Calculated properties

Q: What does r²SCAN+rVV10 give for cubic La3SiBr3 [I4_132, no. 214] (remark: metallic, and in good metals electrons carry most of the heat)?
A: The bulk-to-shear modulus ratio is 1.82, the longitudinal sound velocity is 3.48 km/s, the transverse sound velocity is 1.96 km/s, the mean acoustic wave velocity is 2.18 km/s, the ΘD is 204 K and the theoretical minimum κL is 0.41 W/mK.

Task: estimate the r²SCAN result for Au2NiAl [P4mm] (remark: metallic, and in good metals electrons carry most of the heat).
Answer: bulk-to-shear modulus ratio 4.80, longitudinal sound velocity 3.89 km/s, transverse sound velocity 1.57 km/s, mean acoustic wave velocity 1.78 km/s, ΘD 216 K and theoretical minimum κL 0.65 W/mK